First-principles data

| Crystal | Space group | Case | Functional | Remark | Result |
|---|---|---|---|---|---|
| CdSnSbP | I212121 | T/K = 600 | r²SCAN+rVV10 | - | κ_lat 2.4 W/m·K; monoisotopic lattice thermal conductivity 2.4 W/m·K; phonon thermal conductivity for a grain size of 100 nm 1.4 W/m·K; thermal diffusivity due to phonons 1.8 mm²/s; heat capacity at constant volume (C_v) 1.38 MJ/(m³ K); anharmonic phonon linewidth as a percentage of phonon frequency (weighted by heat capacity) 3.2 |
| CuScSeS | C2/m | at 300 K | r2SCAN | - | κ_lat 3.2 W/m·K; monoisotopic lattice thermal conductivity 3.2 W/m·K; phonon thermal conductivity for a grain size of 100 nm 1.9 W/m·K; thermal diffusivity due to phonons 1.6 mm²/s; heat capacity at constant volume (C_v) 1.96 MJ/(m³ K); anharmonic phonon linewidth as a percentage of phonon frequency (weighted by heat capacity) 3.2 |
| La2CuZnAs2O2 | P-4m2 | T/K = 600 | r2SCAN | metallic, and in good metals electrons carry most of the heat; the lattice part leaves out scattering by electrons, so may be too high | lattice thermal conductivity along the a axis 3.1 W/m·K; lattice thermal conductivity along [010] 3.1 W/m·K; κ_L along c 0.85 W/m·K |
| Rb2LiPO4 | Cmc21 | T/K = 300 | r2SCAN | - | κ_lat 1.3 W/m·K; monoisotopic lattice thermal conductivity 1.3 W/m·K; phonon thermal conductivity for a grain size of 100 nm 1.1 W/m·K; thermal diffusivity due to phonons 0.66 mm²/s; heat capacity at constant volume (C_v) 1.94 MJ/(m³ K); anharmonic phonon linewidth as a percentage of phonon frequency (weighted by heat capacity) 4.1 |
| CaZrN2 | R-3m | T/K = 600 | r2SCAN | - | κ_lat 5.9 W/m·K; monoisotopic lattice thermal conductivity 6.0 W/m·K; phonon thermal conductivity for a grain size of 100 nm 4.9 W/m·K; thermal diffusivity due to phonons 2.0 mm²/s; heat capacity at constant volume (C_v) 2.93 MJ/(m³ K); anharmonic phonon linewidth as a percentage of phonon frequency (weighted by heat capacity) 5.2 |
| SnTeSe | C2/m | at 300 K | r²SCAN+rVV10 | - | κ_lat 3.2 W/m·K; monoisotopic lattice thermal conductivity 3.2 W/m·K; phonon thermal conductivity for a grain size of 100 nm 2.3 W/m·K; thermal diffusivity due to phonons 2.4 mm²/s; heat capacity at constant volume (C_v) 1.36 MJ/(m³ K); anharmonic phonon linewidth as a percentage of phonon frequency (weighted by heat capacity) 2.4 |
| ScIn2CrO6 | R3 | T/K = 300 | r²SCAN+U | - | lattice thermal conductivity along the a axis 12 W/m·K; lattice thermal conductivity along [010] 12 W/m·K; κ_L along c 12 W/m·K |
| NdTa7O19 | P-6c2 | T/K = 300 | r2SCAN | - | κ_lat 2.1 W/m·K; monoisotopic lattice thermal conductivity 2.1 W/m·K; phonon thermal conductivity for a grain size of 100 nm 1.6 W/m·K; thermal diffusivity due to phonons 0.84 mm²/s; heat capacity at constant volume (C_v) 2.49 MJ/(m³ K) |
| La2MoSiO8 | P21/c | T/K = 300 | r2SCAN | - | lattice thermal conductivity along the a axis 1.6 W/m·K; lattice thermal conductivity along [010] 1.5 W/m·K; κ_L along c 1.8 W/m·K |
| BaPtF | R-3m | at 300 K | r2SCAN | - | lattice thermal conductivity along the a axis 8.0 W/m·K; lattice thermal conductivity along [010] 8.0 W/m·K; κ_L along c 3.0 W/m·K |
| BaY2ZnO5 | Pnma | T/K = 300 | r2SCAN | - | κ_lat 3.4 W/m·K; monoisotopic lattice thermal conductivity 3.4 W/m·K; phonon thermal conductivity for a grain size of 100 nm 2.5 W/m·K; thermal diffusivity due to phonons 1.3 mm²/s; heat capacity at constant volume (C_v) 2.52 MJ/(m³ K); anharmonic phonon linewidth as a percentage of phonon frequency (weighted by heat capacity) 3.0 |
| Sr4OF6 | P42/nmc | T/K = 300 | r2SCAN | - | lattice thermal conductivity along the a axis 5.3 W/m·K; lattice thermal conductivity along [010] 5.3 W/m·K; κ_L along c 4.9 W/m·K |
| ThNCl | P4/nmm | T/K = 300 | r2SCAN | - | κ_lat 8.0 W/m·K; monoisotopic lattice thermal conductivity 8.0 W/m·K; phonon thermal conductivity for a grain size of 100 nm 6.1 W/m·K; thermal diffusivity due to phonons 4.4 mm²/s; heat capacity at constant volume (C_v) 1.82 MJ/(m³ K); anharmonic phonon linewidth as a percentage of phonon frequency (weighted by heat capacity) 1.6 |
| K3Ag3As2 | R-3m | T/K = 300 | r²SCAN+rVV10 | - | lattice thermal conductivity along the a axis 1.0 W/m·K; lattice thermal conductivity along [010] 1.0 W/m·K; κ_L along c 0.80 W/m·K |
| Rb2PdC2 | P-3m1 | T/K = 300 | r2SCAN | - | lattice thermal conductivity along the a axis 1.8 W/m·K; lattice thermal conductivity along [010] 1.8 W/m·K |
| YBiSe3 | R3m | T/K = 600 | r²SCAN+rVV10 | - | κ_lat 1.5 W/m·K; monoisotopic lattice thermal conductivity 1.5 W/m·K; phonon thermal conductivity for a grain size of 100 nm 1.1 W/m·K; thermal diffusivity due to phonons 1.0 mm²/s; heat capacity at constant volume (C_v) 1.44 MJ/(m³ K); anharmonic phonon linewidth as a percentage of phonon frequency (weighted by heat capacity) 4.0 |